DFT results

PET-OMAD-S (machine-learned potential) run on CaSrSe₄ [P4/nbm] finished: Voigt–Reuss–Hill shear modulus = 26.95 GPa, Young's modulus (Voigt–Reuss–Hill average) = 68.05 GPa, C11 = 77.07 GPa, C12 = 50.11 GPa, C13 = 25.99 GPa, C33 = 75.29 GPa
DFT (r2SCAN) run on La2Ru4IrB4 [Fmmm] finished: unscreened Drude plasma energy = 3.27 eV, minimum unscreened plasma energy over polarizations = 2.83 eV, lowest plasmon frequency = 14.44 eV, αs (opaque sample) = 47 %, luminous transmittance of a 10 nm thick film = 29 %, hyperbolic bandwidth = 0.00 eV
r²SCAN + SOC run on BiAl₂As [I-42d] (remark: The undoped crystal's own electrons and holes change the coefficient by 10 μV/K or more up to 10¹⁸ per cm³ at 900 K, and the second set's often at heavier doping and lower temperature too. Those values hang on the gap, and on giving electrons and holes the same relaxation time. r2SCAN usually makes a gap too narrow. HSE06 gives these bands a gap of 1.08 eV) finished: Sa (undoped, 600 K) = -362 μV/K, Sa (undoped, 900 K) = -259 μV/K, Sc (undoped, 600 K) = -70 μV/K, Sc (undoped, 900 K) = -44 μV/K
DFT (r2SCAN) run on ZnCu₃Ca₃ [C2/m] finished: cell volume per atom = 21.9 A^3/atom
DFT (r2SCAN) run on KNaTeO₃·3H₂O [P31c] finished: Fröhlich coupling constant α for electrons = 4.62, polaron binding energy E_pol (electron) = 233 meV, electron-polaron mass m_pol = 4.7 m_e, hole Fröhlich coupling constant = 9.27, average ħω_LO = 47 meV
DFT (r2SCAN) run on KCaBe₂B₂O₆F [P-31c] finished: potassium phonon band centre = 153 cm-1, calcium phonon band centre = 215 cm-1, beryllium phonon band centre = 668 cm-1, boron phonon band centre = 918 cm-1, oxygen phonon band centre = 520 cm-1, fluorine phonon band centre = 285 cm-1
HSE06 + SOC run on Si₂SeS₃ [Cm], conduction-band electrons finished: maximum PF/τ at 300 K = 7.2 ×10¹⁰ W/(m K² s), maximum PF/τ at 600 K = 18 ×10¹⁰ W/(m K² s), maximum PF/τ at 900 K = 32 ×10¹⁰ W/(m K² s)
r²SCAN+rVV10 with HSE06 band edges run on cubic HfO₂(111) with a zircon-type TaBO₄(100) overlayer finished: barrier height for holes going from TaBO₄ to HfO₂ = 0.0810 eV, barrier height for electrons going from HfO₂ to TaBO₄ = -0.0580 eV
r²SCAN+rVV10 run on Pb₂AgCl₆ [P4₂/mnm] finished: per-atom electron population of the occupied Ag(4d) states = 9.7, mean energy of the filled silver 4d states measured from the Fermi level = -2.64 eV, per-atom electron population of the occupied Pb(6s) states = 1.9, mean energy of the filled lead 6s states measured from the Fermi level = -6.37 eV, per-atom electron population of the occupied Pb(6p) states = 1.3, per-atom electron population of the occupied Cl(3p) states = 5.5
r²SCAN+U run on CuFeAsO6 [C2/c] finished: cell volume per atom = 9.9 A^3/atom
DFT-PBEsol run on roquesite (copper indium disulfide), (100) in-plane biaxial strain of -1% finished: lowest ω_opt(Γ) (< 0 if imaginary) = 70.76 cm-1
DFT (r2SCAN) run on Al₄CaSr [F-43m] finished: modulus of elasticity in shear = 41.8 GPa, Young's modulus = 100 GPa, Poisson ratio (ν) = 0.20, theoretical density = 2.92 g cm⁻³, bulk modulus = 55.7 GPa, A^U = 0.01